r2SCAN+D4 gives zincblende gallium(III) nitride a volume of the conventional unit cell of 90.59 Å³ and a number of formula units Z of 4.
DFT-PBEsol gives GaSiP in #8 a volume of the conventional unit cell (Z = 4) of 240.7 Å³.